HSE06 with spin–orbit coupling run on interface of In0.1875Al0.8125P with AlAs0.375P0.625 grown on In0.1875Al0.8125P(001) finished: conduction band discontinuity ΔEc (positive if higher in the second layer) = -0.036 eV, valence band discontinuity ΔEv (positive if higher in the first layer) = -0.126 eV, theoretical energy gap of the first layer = 2.236 eV, theoretical energy gap of the second layer = 2.073 eV
HSE06 with spin–orbit coupling run on MgSe/MgS0.8125Te0.1875 on MgSe(001) finished: conduction band discontinuity ΔEc (positive if higher in the second layer) = 0.167 eV, valence band discontinuity ΔEv (positive if higher in the first layer) = -0.415 eV, theoretical energy gap of the first layer = 3.524 eV, theoretical energy gap of the second layer = 3.276 eV